{"formula": "CaZn2As2", "sg": "P-3m1", "case": "holes", "xc": "r2SCAN+SOC", "remark": "The undoped crystal's own electrons and holes change the coefficient by 10 μV/K or more up to 10¹⁸ per cm³ at 900 K, and the second set's often at heavier doping and lower temperature too. Those values hang on the gap, and on giving electrons and holes the same relaxation time. r2SCAN usually makes a gap too narrow. HSE06 gives these bands a gap of 1.18 eV", "(PF/τ)_max (300 K, abs(S) ≥ 100 μV/K) [×10¹⁰ W/(m K² s)]": 4.3, "(PF/τ)_max (600 K, abs(S) ≥ 100 μV/K) [×10¹⁰ W/(m K² s)]": 15, "(PF/τ)_max (900 K, abs(S) ≥ 100 μV/K) [×10¹⁰ W/(m K² s)]": 34}
{"formula": "CaGa2Ge2O8", "sg": "C2/c", "xc": "r²SCAN", "magnetic moment [μ_B/atom]": 0.00}
{"formula": "LuBiO2I2", "sg": "P4mm", "xc": "LDA", "frequency of the lowest Γ-point optical mode (negative values denote imaginary frequencies) [cm^-1]": 52.65}
{"formula": "SrCoGa4 (101) surface", "sg": "Pmma", "case": "terminated by Ga over Sr and, on the other side, terminated by Sr over Ga", "xc": "r²SCAN", "mean surface excess energy per unit area [J m⁻²]": 1.14, "mean tensile surface stress τ (in-plane average) [N/m]": 0.7}
{"formula": "Fe (110) on a La2O3 (0001) (A-type sesquioxide type) substrate", "xc": "r2SCAN+rVV10", "equilibrium interface separation deq [Å]": 1.59}
{"formula": "Ti2MnPd9", "sg": "P4/mmm", "xc": "r2SCAN+SOC", "Ti orbital moment for magnetization along the c axis [μ_B]": 0.003, "μ_orb of Ti (spins ∥ a) [μ_B]": 0.001}
{"formula": "amorphous Si39Ge25S36", "xc": "r2SCAN+rVV10", "remark": "a learned potential made the glass", "mean Z*_Ge [e]": 0.48, "mean Z*_S [e]": -1.81, "mean Z*_Si [e]": 1.36}
{"formula": "ordered Mg2In0.5Ga0.5", "sg": "C2/m", "xc": "r²SCAN", "elastic tensor component C46 [GPa]": 0.6}
{"formula": "Pt (111) on a Bi2O3 (010) (bismite type) substrate", "xc": "r2SCAN+rVV10 with HSE06 band edges", "ΦBn [eV]": 1.76}
{"formula": "CsEuMgS3", "sg": "Cmcm", "xc": "r2SCAN+rVV10", "shortest Mg–S bond length [Å]": 2.41, "shortest Eu–S bond length [Å]": 2.81, "shortest Cs–S bond length [Å]": 3.53}
{"formula": "Sn(PF6)F", "sg": "P1", "xc": "r2SCAN+rVV10", "electron effective mass mn* (density of states) [m0]": 1.6, "conduction band effective density of states Nc at 300 K [per cm³]": 5.2e+19, "E_CB2 − E_CB1 [eV]": 0.42, "effective mass (holes) [m0]": 6.3, "m*_DOS,h [m0]": 7.4, "valence-band effective DOS at 300 K [per cm³]": 5.1e+20}
{"formula": "Ni4Pd", "sg": "Immm", "xc": "r²SCAN", "g(EF) [per eV per atom]": 1.20}